First-principles data

CrSc3O6 in R-3, no. 148 was studied in r2SCAN+U, where its magnetic moment per formula unit equals 3.0 μB.
rutile MnF2 in P42/mnm was studied in DFT-PBE (remark: not the ground state), where its net magnetic moment equals 5.00 μB/formula unit.
Mn7Ta4Si in P-3m1, no. 164 was studied in DFT (r2SCAN) (remark: the magnetic order is undecided), where its magnetic moment per formula unit equals 1.13 μB.
Ni4Co2Ac3B6C3 in I4/mmm, no. 139 was studied in DFT-PBEsol, where its total magnetization equals 0.00 μB per formula unit.